Calculations on cubic Sr2AlNbO6 (Fm-3m) with DFT (PBEsol) yield a lowest ω_opt(Γ) (< 0 if imaginary) of -35.47 cm-1.